r2SCAN meta-GGA run on face-centered cubic platinum finished: volume of the conventional unit cell = 61.31 Å³, number of atoms in the cell = 4
HSE06 hybrid DFT run on tetragonal Mn5VTa4 (P4/mmm, No. 123) finished: unit cell volume (Z = 1) = 136.3 Å³
DFT (PBEsol) run on orthorhombic CoCaS2 (Pmmn, No. 59) finished: cell volume V = 138.3 Å³, number of formula units Z = 2
r²SCAN+rVV10 run on V2MoO6F4 (Cmc21) finished: unit-cell volume = 663.5 Å³, number of formula units Z = 4
PET-OMat-S (machine-learned potential) run on cubic Li2BSb (Fm-3m, No. 225) finished: unit cell volume = 240.3 Å³, number of formula units Z = 4
r2SCAN meta-GGA run on tetragonal InZnRh2 (P4/mmm, No. 123) finished: cell volume V = 59.35 Å³, number of atoms in the cell = 4
HSE06 hybrid DFT run on rhombohedral BiLaO3 (R3c, No. 161) finished: volume of the conventional unit cell (hexagonal axes) = 535.2 Å³, number of formula units Z = 6, volume per atom = 17.84 Å³
r2SCAN meta-GGA run on rhombohedral Na7TaS6O24 (R-3, No. 148) finished: cell volume (hexagonal axes, Z = 3) = 1490 Å³